r2SCAN + SOC gives positive charge carriers (holes) in pyrite-type NiAs₂ (remark: The undoped crystal's own electrons and holes change the coefficient by 10 μV/K or more up to 10²¹ per cm³ at 300 K, up to 10²¹ at 600 K and up to 10²¹ at 900 K, and the second set's often at heavier doping and lower temperature too. Those values hang on the overlap, and on giving electrons and holes the same relaxation time. r2SCAN can close a real gap. HSE06 gives these bands no gap) a thermoelectric power (TEP) at 300 K with doping of 1e+18 per cubic centimetre of 28 uV/K, a thermoelectric power (TEP) at 300 K with doping of 1e+19 per cubic centimetre of 28 uV/K, a thermoelectric power (TEP) at 300 K with doping of 1e+20 per cubic centimetre of 28 uV/K and a thermoelectric power (TEP) at 300 K with doping of 1e+21 per cubic centimetre of 30 uV/K.